Simulation summary

Q: What does r²SCAN+rVV10 give for tetragonal Y₅InSe₄ (space group I4/m)?
A: The mass density is 5.83 g/cc, the decomposition energy (negative if stable) is 0 meV per atom, the atomisation energy per atom is 5.29 eV/atom and the total density of states (TDOS) at EF is 0.32 per eV per atom.

Task: estimate the r2SCAN result for KNi2Ga9 (space group P-62m).
Answer: mass density 6.19 g/cc, decomposition energy (negative if stable) 43 meV per atom, atomisation energy per atom 3.21 eV/atom and total density of states (TDOS) at EF 0.34 per eV per atom